Simulation summary

We ran r2SCAN with HSE06 band edges on a fluorine atom occupying an oxygen lattice site in LaSiBO5 stillwellite (No. 144) (site 3a at 0.55 0.4 0.67) (remark: further charges may be stable) and found that its zero-phonon line (ZPL) for hole capture at q = -1 is 4.52 eV, its relaxation energy for hole capture in charge state -1 is 1.77 eV, its average phonon energy ⟨ħω⟩ for hole trapping at a defect of charge -1 is 62 meV, its lower limit on the Huang–Rhys factor for hole capture by a center of charge -1 is 28.4, its ΔE_b (classical, nonradiative hole capture, q = -1) is 1.07 eV and its emission peak energy for radiative hole capture in charge state -1 is 2.75 eV.

We ran r2SCAN+U+rVV10 on Co5(TeO3)4Br2 (C2/c) and found that its E_above_hull is 0.0 meV atom⁻¹, its density is 5.39 g cm⁻³ and its formation energy E_f calculated with spin–orbit coupling (SOC) is -1.165 eV atom⁻¹.

We ran PET-MAD-S 1.6+D3(BJ) (machine-learned potential) on trigonal ordered In0.25Ga0.75Te0.5S0.5 (No. 156) and found that its lowest Γ-point phonon frequency excluding acoustic modes (imaginary reported as negative) is 21.06 cm⁻¹.

We ran DFT-r2SCAN on a (010)-oriented monoclinic Al4SiO8 surface (No. 12) (Al4SiO8 termination above Al4SiO8) and found that its surface energy γ is 2.06 J m⁻².